Calculated properties

* Mn (manganese metal) in #225: DFT-PBE (remark: doubtful) volume of the conventional unit cell (4 atoms) 42.95 Å³